Computed values

## Cu2MnTi3Se8 (R-3m)
DFT-r2SCAN results
normalized volume derivative of the magnetic moment, (V/M)(dM/dV): 0.21
bulk modulus of elasticity: 75.2 GPa

## ScFeCo2C (P4/mmm)
DFT-r2SCAN results
normalized volume derivative of the magnetic moment, (V/M)(dM/dV): 2.53
bulk modulus of elasticity: 166 GPa

## Y3Co2Sn4 (C2/m)
DFT-r2SCAN results
normalized volume derivative of the magnetic moment, (V/M)(dM/dV): 1.13
bulk modulus of elasticity: 75.9 GPa

## Fe3PtAs8 (P2/m)
DFT-r2SCAN results
normalized volume derivative of the magnetic moment, (V/M)(dM/dV): 3.55
bulk modulus of elasticity: 94.5 GPa

## Pd8Au (I4/mmm)
DFT-r2SCAN results
normalized volume derivative of the magnetic moment, (V/M)(dM/dV): 1.95
bulk modulus of elasticity: 179 GPa

## Ta3VMoSe10 (R3m)
r²SCAN+rVV10 results
normalized volume derivative of the magnetic moment, (V/M)(dM/dV): 1.18
bulk modulus of elasticity: 35.8 GPa

## AgPdIrO6 (P-31c)
DFT-r2SCAN results
normalized volume derivative of the magnetic moment, (V/M)(dM/dV): 1.00
bulk modulus of elasticity: 91.0 GPa

## Sc2Co2Si (Immm)
DFT-r2SCAN results
normalized volume derivative of the magnetic moment, (V/M)(dM/dV): 2.92
bulk modulus of elasticity: 120 GPa

## EuCu3Mn4O12 (Im-3)
r²SCAN+U results
normalized volume derivative of the magnetic moment, (V/M)(dM/dV): 0.59
bulk modulus of elasticity: 214 GPa

## LaMg2InGe (I4mm)
DFT-r2SCAN results
normalized volume derivative of the magnetic moment, (V/M)(dM/dV): 2.48
bulk modulus of elasticity: 56.7 GPa

## CoNi2Ga6 (P-3m1)
DFT-r2SCAN results
normalized volume derivative of the magnetic moment, (V/M)(dM/dV): 14.2
bulk modulus of elasticity: 122 GPa

## Ca2Ni9O13 (C2/m)
r²SCAN+U results
normalized volume derivative of the magnetic moment, (V/M)(dM/dV): 0.39